Simulation summary

Formula	Symmetry	Method	Intraband plasma frequency [eV]
bismuth manganite	Pnma, no. 62	r²SCAN+rVV10, from the optical spectrum	2.72
Heusler-type trimanganese silicide	-	r²SCAN, from the optical spectrum	3.15
MoO2F	P4/mmm	r²SCAN, from the optical spectrum	4.45
Sr<sub>4</sub>V<sub>3</sub>O<sub>10</sub>	I4/mmm, no. 139	r²SCAN, from the optical spectrum	2.49
ordered Zr<sub>0.125</sub>Ti<sub>0.875</sub>N	Fm-3m, no. 225	r²SCAN, from the optical spectrum	7.22
Fe6Ga5	C2/m	r²SCAN, from the optical spectrum	3.88
Hf<sub>2</sub>CCl<sub>2</sub>	P-3m1, no. 164	r²SCAN, from the optical spectrum	2.68
Mg<sub>3</sub>Bi<sub>2</sub>O	Cmcm, no. 63	r²SCAN+rVV10, from the optical spectrum	5.62
Tl<sub>2</sub>InTaS<sub>2</sub>	R3m, no. 160	r²SCAN+rVV10, from the optical spectrum	5.57